Crystal, Space group, Theory, Result
V4FeRh, P4/mmm, DFT-r2SCAN, energy above the convex hull 71 meV per atom; cohesive energy 5.01 eV per atom; density of states at the Fermi energy 0.76 per eV per atom; bare Sommerfeld coefficient 10.74 mJ/(mol K²); ρ 7.60 g/cc
VMn₂Ge, P4/mmm, PBEsol+DMFT, γ 18.116 mJ/(mol K²)
TiCu₄, I4/m, DFT-r2SCAN, energy above the convex hull 7 meV per atom; cohesive energy 4.14 eV per atom; density of states at the Fermi energy 0.42 per eV per atom; bare Sommerfeld coefficient 4.95 mJ/(mol K²); ρ 8.15 g/cc
CaPt₄B, P6/mmm, DFT-r2SCAN, energy above the convex hull 22 meV per atom; cohesive energy 5.88 eV per atom; density of states at the Fermi energy 0.44 per eV per atom; bare Sommerfeld coefficient 6.24 mJ/(mol K²); ρ 14.2 g/cc; ΔH_f (incl. SOC) -0.687 eV per atom
WCoIr, Imm2, PBEsol+DMFT, γ 13.191 mJ/(mol K²)
CaPd2Ag4, I4/mmm, DFT-r2SCAN, energy above the convex hull 71 meV per atom; cohesive energy 3.35 eV per atom; density of states at the Fermi energy 0.31 per eV per atom; bare Sommerfeld coefficient 5.04 mJ/(mol K²); ρ 8.78 g/cc
La6NiRhIn2, P-1, DFT-r2SCAN, energy above the convex hull 74 meV per atom; cohesive energy 4.31 eV per atom; density of states at the Fermi energy 0.78 per eV per atom; bare Sommerfeld coefficient 18.3 mJ/(mol K²); ρ 6.30 g/cc
TcO₃, Pm3̄m, DFT-r2SCAN, energy above the convex hull 14 meV per atom; cohesive energy 5.14 eV per atom; density of states at the Fermi energy 0.24 per eV per atom; bare Sommerfeld coefficient 2.24 mJ/(mol K²); ρ 4.66 g/cc